formula	space group	case	method	remark	highest zone-center phonon frequency [cm-1]
dicalcium ruthenate	Pbca	-	PBEsol+U	without LO-TO splitting	678
Ti2In	P63/mmc	-	PET-OMAD-S (machine-learned potential)	without LO-TO splitting	265
lanthanum fluoride sulfide	P-6m2	-	PBEsol	without LO-TO splitting	345
NaAgHgGeSSe3	P1	+2% (010) biaxial strain, out-of-plane dimension fixed	PBEsol	without LO-TO splitting	342